First-principles data

compound; space group; method; remark; result
Nb3Mn2Ag; P4/mmm, #123; GGA-PBEsol; -; unit cell volume (6 atoms) 90.50 Å³
Sc4Ta2C5; P2/m, #10; r²SCAN; -; unit cell volume (11 atoms) 144.1 Å³
FrCsAu6Se4; C2/m, #12; PET-MAD-S 1.6 (machine-learned potential); -; "unit cell volume 748.7 Å³; number of formula units Z 2; volume per atom 31.19 Å³"
Mg3MnTe4; P-4m2, #115; GGA-PBE; -; "unit cell volume 268.4 Å³; number of formula units Z 1"
CeRh; Cmcm; r²SCAN; -; "unit cell volume 173.1 Å³; number of formula units Z 4"
Ta5W3; Im-3m; EAM (force field); -; unit cell volume (16 atoms) 272.8 Å³
W3MoO12; P4mm, #99; PET-OMat-S (machine-learned potential); -; "unit cell volume 229.1 Å³; number of formula units Z 1"
Ba3As2Si2; Immm, #71; r²SCAN; -; "unit cell volume 422.6 Å³; number of atoms in the cell 14"
Sr2HfSiO6; Fm-3m, #225; r²SCAN; -; unit cell volume (40 atoms) 463.6 Å³
chalcopyrite CuGaSe2; -; DFT-LDA; -; "unit cell volume 332.9 Å³; number of formula units Z 4"
MgSc2Ge2; P4/mbm, #127; PET-MAD-S 1.6 (machine-learned potential); -; "unit cell volume 192.7 Å³; number of atoms in the cell 10"
KAgBr2; P3m1; r2SCAN+rVV10; -; unit cell volume (4 atoms) 129.2 Å³
GeF4; C2/c, #15; HSE06+D3; doubtful: two programs disagree under rVV10; "unit cell volume 313.6 Å³; number of atoms in the cell 20; volume per atom 15.68 Å³"
TiNbO4; Cmmm; GGA-PBE; -; "unit cell volume 136.2 Å³; number of atoms in the cell 12"
Pb2NiWO6; C2/m; CHGNet 0.3.0 (machine-learned potential); -; "unit cell volume (Z = 2) 261.9 Å³; volume per atom 13.10 Å³"
LaOs2Ge2; I4/mmm, #139; r²SCAN; -; "unit cell volume 188.9 Å³; number of atoms in the cell 10; volume per atom 18.89 Å³"
NdVO3; Pm-3m; r²SCAN; doubtful; "unit cell volume 57.61 Å³; number of formula units Z 1; volume per atom 11.52 Å³"
BaRh2Ge4S6; Pbca, #61; r2SCAN+rVV10; -; "unit cell volume 1028 Å³; number of atoms in the cell 52; volume per atom 19.76 Å³"
Ga2PN; P-4m2, #115; PET-MAD-S 1.6 (machine-learned potential); -; unit cell volume (4 atoms) 61.86 Å³
MgGeP2; Pmc21, #26; HSE; -; unit cell volume (Z = 2) 176.6 Å³
Ba2Ag2HfSe5; C2/m, #12; HSE; -; "unit cell volume (Z = 2) 540.0 Å³; volume per atom 27.00 Å³"
TaPd9Ga2; P4/mmm, #123; r²SCAN; -; "unit cell volume 178.3 Å³; number of formula units Z 1; volume per atom 14.86 Å³"
Zn2SnSiAs2P2; P1, #1; r2SCAN+D3(BJ)-ATM; -; "unit cell volume 173.6 Å³; number of formula units Z 1; volume per atom 21.70 Å³"
PtGa; R-3m, #166; r2SCAN+rVV10; -; unit cell volume (hexagonal axes, 12 atoms) 205.9 Å³